{"compound": "Bi2V3(PO4)6", "space_group": "P1", "method": "r2SCAN+U", "electron effective mass [m_0]": 21.00}
{"compound": "B6O", "space_group": "R-3m", "system": "electrons", "method": "r2SCAN + SOC", "thermoelectric power (TEP) at 900 K with doping of 1e+18 per cubic centimetre [uV/K]": -494, "thermoelectric power (TEP) at 900 K with doping of 1e+19 per cubic centimetre [uV/K]": -299, "thermoelectric power (TEP) at 900 K with doping of 1e+20 per cubic centimetre [uV/K]": -125}
{"compound": "NbRh2Pd", "space_group": "P4/mmm", "method": "r2SCAN", "B_0 [GPa]": 254}
{"compound": "Au4In", "space_group": "P21/c", "method": "r2SCAN", "interband part of Im ε(ω) at a photon energy of 3 eV": 8.0, "interband part of Im ε(ω) at a photon energy of 5 eV": 4.6}
{"compound": "NbCu4", "space_group": "P2/m", "method": "r2SCAN", "density ρ [g cm⁻³]": 9.07, "signed distance to the hull of all other phases (positive above) [meV/atom]": 11, "cohesive energy (E_coh) [eV/atom]": 4.40, "Fermi-level density of states [per eV per atom]": 0.28}
{"compound": "C3BrN", "space_group": "P21/m", "system": "keeping the C3ClN lattice", "method": "HSE06+BSE", "lowest direct exciton binding energy [eV]": 2.123}
{"compound": "crystalline Mo3Zr on amorphous ZrO2", "method": "r2SCAN", "remark": "a learned potential made the glass", "Φ_m of the separated electrode [eV]": 4.021, "work of adhesion W_ad for rigid separation [J/m²]": 3.460}
{"compound": "kesterite Cu2ZnSnS4", "system": "Mo substitutional on Zn (MoZn), 1/4 substitution", "method": "r2SCAN+rVV10", "remark": "doubtful: a missing or small moment may come from starting with too little spin, or none", "net spin magnetisation per cell [μ_B]": 0.000, "maximum local spin moment [μ_B]": 0.000}